DFT results

orthorhombic VGaAl (Cmmm) was studied in r2SCAN, where its energy above hull equals 94 meV/atom, its cohesive energy equals 3.92 eV/atom, its states at Fermi level equals 0.32 per eV per atom, its unenhanced Sommerfeld coefficient equals 2.25 mJ/(mol K²) and its density equals 5.33 g/cm³.
Within r2SCAN, PdSe2 (Pa-3) is found to have a vibrational entropy (50 K) of 14.7 J/(mol K), a vibrational entropy (100 K) of 44.7 J/(mol K), a vibrational entropy (200 K) of 88.5 J/(mol K), a vibrational entropy (298 K) of 116.7 J/(mol K), a vibrational entropy (600 K) of 168.0 J/(mol K) and a vibrational entropy (1000 K) of 206.1 J/(mol K).